Simulation summary

With HSE06, we obtain for LaY3Ru4Pb4Si4 in Cm a unit cell volume (32 atoms) of 674.4 Å³.

With BLYP, we obtain for wurtzite indium(III) nitride a unit cell volume (4 atoms) of 68.79 Å³.

With PBEsol, we obtain for L12 ZrPt3 a unit cell volume (4 atoms) of 63.63 Å³.

Calculations on BaNbIr6Si4 in P6/mmm with PET-OMat-S (machine-learned potential) yield a unit cell volume of 200.5 Å³ and a number of atoms in the cell of 12.

With rev-vdW-DF2, we obtain for Cu2IrAg in Pmmm a unit cell volume of 55.52 Å³ and a number of atoms in the cell of 4.

With r2SCAN, we obtain for CaAl2Si2-type BaCd2As2 a unit cell volume of 138.5 Å³ and a number of formula units Z of 1.

With r2SCAN+U, we obtain for KNiPO4 in Pna21 a unit cell volume of 392.8 Å³, a number of atoms in the cell of 28 and a volume per atom of 14.03 Å³.

With r2SCAN+D3(BJ), we obtain for Na3LiCu4S4 in C2/m a unit cell volume (24 atoms) of 393.2 Å³ and a volume per atom of 16.38 Å³.